RPBE predicts that KHgCl3 (space group Pm-3m) has a unit cell volume (Z = 1) of 159.9 Å³.

r2SCAN predicts that TaBe₂ (space group Fd3̄m) has a unit cell volume of 275.3 Å³, a number of atoms in the cell of 24 and a volume per atom of 11.47 Å³.

r2SCAN+rVV10 predicts that KSnP (space group R3̄m) has a unit cell volume (hexagonal axes, 18 atoms) of 521.6 Å³.

r2SCAN+rVV10 predicts that CuNiO₂ (space group C2/m) (remark: doubtful) has a unit cell volume (Z = 2) of 75.34 Å³ and a volume per atom of 9.417 Å³.

SCAN+rVV10 gives NaAlTe₂ (space group I4/mcm) a unit cell volume (Z = 4) of 458.0 Å³.

BLYP gives RbCdIrBr₄Cl₂ (space group C2) a unit cell volume (Z = 2) of 642.5 Å³ and a volume per atom of 35.70 Å³.

PBE predicts that GaAlP₂ (space group Pmc2₁) has a unit cell volume of 166.9 Å³ and a number of formula units Z of 2.

rev-vdW-DF2 gives MoTe3 (space group Cmcm) a unit cell volume of 405.0 Å³ and a number of formula units Z of 4.